Calculated properties

r²SCAN run on Na2CsSbS4 [I-42m] finished: calculated band gap = 2.8 eV
r2SCAN+rVV10 shifted to the HSE06 gap run on V2O5 [C2/m] finished: refractive index at 589 nm (along b) = 2.32, refractive index at 589 nm (at 43° from c) = 2.35, refractive index at 589 nm (at 44° from a) = 2.49 [experiment: V2O5 (Pmmn): refractive index = 2.42]